Simulation summary

Crystal & Space group & Case & Theory & Remark & Result & measured \\
\hline
orthorhombic MgSiO3 & Imm2 & Mg_Si^0 (site 1 of 2), 30-atom supercell & HSE06 & - & theoretical widest DOS gap near the Fermi level EF 5.614 eV; theoretical energy gap between occupied and unoccupied states 0.360 eV; M_tot per cell 2 Bohr magnetons; largest on-site spin moment 0.570 Bohr magnetons & undoped MgSiO3 (enstatite, Pbca): band gap = 8.8 eV (300 K, normal-incidence specular reflectance) \\
Rb2Ni(CO3)2 & R-3m & - & HSE06 & - & theoretical VBM–CBM gap 4.56 eV & - \\
pseudobrookite CoTi2O5 & - & - & HSE06 & - & theoretical VBM–CBM gap 3.25 eV & - \\
rhombohedral Cs4HgSb2 & R-3m & - & r²SCAN+rVV10 & - & electric field gradient Vzz at Sb 23.9 ×10²¹ V/m²; EFG asymmetry parameter η at the Sb site 0.00; Sb quadrupolar coupling constant CQ (absolute value) 314 MHz; highest NQR transition frequency for Sb 94.3 MHz & - \\
ZrSi2-type LuGe2 & - & - & r2SCAN & - & energy width ΔE of the hyperbolic window 0.00 eV; mean interband ε″ (800–2500 nm) 33 & - \\
monoclinic BaSO4 & P2_1/c & - & r2SCAN & - & elastic tensor component C46 -1.7 GPa & - \\
orthorhombic MnSb & Pmma & - & r2SCAN & - & highest spin moment in any atom-centred sphere 3.93 Bohr magnetons; energy of the most stable non-altermagnetic spin configuration with respect to the most stable altermagnetic one -89 meV per magnetic atom & MnSb (P63/mmc): ordered moment = 3.3 μB (powder, for Mn, 293 K, form factor extrapolated to H = 0, neutron diffraction) \\
YHfRhIr & F-43m & - & r2SCAN & - & ΔEf -0.88 eV/atom & - \\
Ti3AlN (100) covered by Os (10-10) & - & - & r²SCAN+rVV10 & - & work of interfacial separation 4.94 J/m²; shortest nearest-neighbor distance across the interface 2.38 Å; contact potential difference Φ(Os) − Φ(Ti3AlN) 1.09 eV & - \\
wurtz-stannite Ag2CdGeS4 & - & N_S, at (0, 0.38, 0.87) on Wyckoff site 2a, growth optimized to form this defect & r²SCAN with HSE06 band edges & - & midgap formation energy 3.00 eV & - \\
monoclinic Li4Ca2MgSi2N6 & C2/m & - & r²SCANh, of the electrons alone, at long wavelengths & - & double refraction 0.063; optical index n 2.069 & - \\
HgCdTe2 (100) [zincblende (110)]/InS (010) heterojunction & - & - & r²SCAN+rVV10 with HSE06 band edges & - & valence band offset ΔEv (positive if lower in InS) 0.67 eV; conduction band offset ΔEc (positive if lower in InS) -0.79 eV & - \\
orthorhombic Fe3Pt & Immm & - & mBEEF & doubtful: it includes the strain energy of another functional's geometry & ΔEf -0.23 eV/atom & - \\
orthorhombic Cs2PdAuO4(010) surface & Amm2 & slab thickness = 7.8 Å & r²SCAN+D3(BJ) & - & surface energy 0.27 J/m² & - \\
orthorhombic CHKN2(011) surface & P2_12_12_1 & terminated by H over NH, from the bulk band edges & HSE06 & - & E_vac − E_VBM 5.61 eV & - \\
orthorhombic LiSrPaSe4 & Imma & - & r²SCAN+rVV10 & - & energy above hull (E_hull) 44 meV/atom; cohesion energy 4.74 eV/atom; density 5.57 g/cm3; ΔHf (incl. SOC) -1.720 eV/atom & - \\